First-principles data

DFT (LDA) predicts that TiNbO₄ (space group #119) has a total spin moment per formula unit of 0.48 μB.

DFT-PBE gives TlIn₃Cl₄ (space group #221) a magnetic moment of 0.00 μB per formula unit.

DFT-PBE predicts that MnGaSe₂I (space group #10) (remark: not the ground state) has a magnetic moment of 4.7 μB per formula unit.

r2SCAN+rVV10 gives GdBrF (space group #160) (remark: the magnetic order is undecided) a net magnetic moment of 0.00 μB per formula unit.